Simulation summary

HISS gives the (110) surface of Heusler YCu2In in Fm-3m (6.9 Å film) a density of states within about 0.2 eV of the Fermi level of 0.415 states/eV per atom. TASK gives Mg3Rh2Cu in P4/mmm a density of states within about 0.2 eV of the Fermi level of 0.296 states/eV per atom. r2SCAN predicts that PtTi3 in Pm-3n, cubic (at a pressure of 3 GPa) has a density of states within about 0.2 eV of the Fermi level of 1.159 states/eV per atom. r2SCAN predicts that NiV5 in Cmmm, orthorhombic (at a pressure of 3 GPa) has a density of states within about 0.2 eV of the Fermi level of 1.155 states/eV per atom. r2SCAN gives a (11-20) film of C2Ta2V (about 9 Å thick, orientation given in the ordered crystal's axes, with titanium in place of the outermost tantalum) a density of states within about 0.2 eV of the Fermi level of 0.406 states/eV per atom. HSE03 predicts that the (1 0 0) Ni3Si surface in I4/mmm, tetragonal (d_slab = 5.2 Å) has a density of states within about 0.2 eV of the Fermi level of 0.779 states/eV per atom. WC gives HfPdZn2 in F-43m, cubic a density of states within about 0.2 eV of the Fermi level of 0.414 states/eV per atom and a mean Fermi velocity of 4.789 10⁵ m/s. HSE06 predicts that CuLi4Si in P4/mmm, tetragonal has a density of states within about 0.2 eV of the Fermi level of 0.251 states/eV per atom. PBEsol gives CrHf2N4Nb in I-4m2, tetragonal (constrained to the CrTi2NbN4 lattice) a density of states within about 0.2 eV of the Fermi level of 0.432 states/eV per atom, a spin polarisation near the Fermi level of 18.20 % and a largest spin moment on one atom of 2.199 μB. r2SCAN gives Mg3Ni4Ti in P4/mmm, tetragonal a density of states within about 0.2 eV of the Fermi level of 0.641 states/eV per atom. r2SCAN+rVV10 predicts that Zr2NbMo3 in R-3m has a density of states within about 0.2 eV of the Fermi level of 0.627 states/eV per atom. optPBE-vdW gives InMg2 in Immm, orthorhombic a density of states within about 0.2 eV of the Fermi level of 0.365 states/eV per atom and a mean Fermi velocity of 10.66 10⁵ m/s. PBEsol predicts that CsF6Pt in R-3m, rhombohedral (-3% strain along [1-100], no Poisson relaxation) has a density of states within about 0.2 eV of the Fermi level of 1.600 states/eV per atom, an energy relative to the unstrained cell of 2.784 meV/atom and a uniaxial stress, positive in tension of -1.148 GPa. WC predicts that In3SbSe2 in Immm, orthorhombic (at a pressure of 0.5 GPa) has a density of states within about 0.2 eV of the Fermi level of 0.302 states/eV per atom. r2SCAN gives BaLaO5Zr2 in P4/mmm, tetragonal (constrained to the BaLaTi2O5 lattice) a density of states within about 0.2 eV of the Fermi level of 0.158 states/eV per atom. r2SCAN+SOC gives CoLaP in I41md, tetragonal (-1.6% isotropic strain within the (001) plane) a density of states within about 0.2 eV of the Fermi level of 0.928 states/eV per atom, an energy relative to the unstrained cell of 5.431 meV/atom and a mean in-plane stress, positive in tension of -3.041 GPa.